Simulation summary

Task: estimate the r²SCAN result for Be$_4$Ni$_4$Y (space group I4/mmm, tetragonal).
Answer: theoretical energy band gap 0.00 eV

Task: estimate the r²SCAN result for CuVO4 (space group C2/c).
Answer: theoretical energy band gap 0.43 eV

Task: estimate the r²SCAN result for Ga$_2$Be$_5$Cu$_2$Ni$_3$ (space group I4mm, tetragonal).
Answer: theoretical energy band gap 0.00 eV

Task: estimate the GW (G0W0@LDA) result for antifluorite rubidium selenide.
Answer: theoretical energy band gap 3.20 eV

Q: What does DD-r2SCANH with spin-orbit coupling give for rubidium hexafluorotantalate (space group Fm-3m, cubic)?
A: The theoretical energy band gap is 13.95 eV.

Task: estimate the HSE03 result for ZnBeSe$_2$ (space group P3m1, trigonal).
Answer: theoretical energy band gap 3.26 eV

Q: What does PBE+D3(BJ) give for AlB2P3 (space group Amm2)?
A: The theoretical energy band gap is 0.00 eV.

Q: What does GGA-PBEsol give for HfZr2Sn3N8 (space group C2/m) (remark: doubtful: the gap is so narrow that the bands may be crossed or inverted)?
A: The theoretical energy band gap is 0.02 eV.

Task: estimate the GW (G0W0@r2SCAN) result for AlGeTe$_3$ (space group R-3, rhombohedral) (start: r²SCAN).
Answer: theoretical energy band gap 1.92 eV

Task: estimate the HSE06+D3 result for Si$_4$CH$_3$Cl (space group P3, trigonal).
Answer: theoretical energy band gap 1.76 eV

Q: What does GGA-PBE give for ordered Hf$_{0.5}$Zr$_{0.5}$ReSi (space group Amm2, orthorhombic) (uniaxially strained by -1.5% along [100])?
A: The theoretical energy band gap is 0.00 eV.

Task: estimate the r²SCAN result for Eu$_2$Si (space group Pnma, orthorhombic).
Answer: theoretical energy band gap 0.00 eV